Computed values

Formula  Symmetry  Case  Functional  Remark  Zero-phonon line for hole capture in charge state -1 [eV]  Relaxation energy E_rel (hole capture, initial charge -1) [eV]  Average phonon energy ⟨ħω⟩ for hole trapping at a defect of charge -1 [meV]  Lower bound on the Huang–Rhys factor S for hole capture in charge state -1  Crossing-point barrier for nonradiative multiphonon hole capture by the center in charge state -1 [eV]  PL peak position for radiative hole capture by the -1 charge state [eV]
triclinic ordered Hf0.5Ti0.5O2  P-1  vanadium at the Hf position  hybrid DFT (HSE06)  further charges may be stable  2.52  1.00  78  12.9  0.58  1.53